First-principles data

formula, space group, theory, remark, result
Pb₃STe₂, P3̄m1, PBEsol, -, unit-cell volume 183.7 Å³; number of formula units Z 1
Ga₂BiAs, R3m, PBEsol, -, "unit cell volume (hexagonal axes, Z = 3) 324.9 Å³"
TiCuGa, P6₃/mmc, r²SCAN, -, conventional cell volume (Z = 2) 86.04 Å³
Cs2O, P21/c, r²SCAN, -, unit cell volume (Z = 4) 370.6 Å³
RuFeCoGa, F4̄3m, PBEsol, -, unit cell volume (Z = 4) 194.9 Å³
ScZr₄Te₈, R3̄m, r2SCAN+rVV10, -, unit-cell volume (hexagonal axes) 1140 Å³; number of formula units Z 3
CaTiSb2, R-3m, r2SCAN+rVV10, -, "volume of the conventional unit cell (hexagonal axes, 12 atoms) 311.8 Å³; volume per atom 25.98 Å³"
AsNiO₃, R3̄c, revPBE, not the ground state, volume of the unit cell (hexagonal axes) 344.9 Å³; number of atoms in the cell 30
MgIr2Ga, Fm-3m, HSE12, -, conventional cell volume 222.5 Å³; number of formula units Z 4
Mg₂Cd₅Sb₂Te₄, C2/c, r2SCAN+rVV10, -, volume of the unit cell 1687 Å³; number of formula units Z 4
C₁₀H₁₀CoI, Cmcm, r2SCAN+rVV10, -, unit cell volume (88 atoms) 944.2 Å³; volume per atom 10.73 Å³
CrWSe₄, P6̄m2, r2SCAN+rVV10, -, unit cell volume 123.8 Å³; number of formula units Z 1